YMg3Pd (P21/m) / r2SCAN / bare intraband plasma frequency ħω_p: 3.83 eV / smallest principal Drude plasma energy ħω_p: 3.56 eV / ħω of the lowest plasmon: 10.42 eV / plasmonic FOM (−Re ε/Im ε) at 633 nm: 0.59 / α_s (opaque sample): 31 % / light transmittance τ_v of a 10 nm layer: 28 %
tetragonal BaZnBi2 (P4/nmm, #129) / r2SCAN+rVV10 / bare intraband plasma frequency ħω_p: 4.49 eV / smallest principal Drude plasma energy ħω_p: 0.68 eV / ħω of the lowest plasmon: 11.19 eV / α_s (opaque sample): 51 % / light transmittance τ_v of a 10 nm layer: 33 % / width of the energy range where the principal components of Re ε differ in sign: 1.05 eV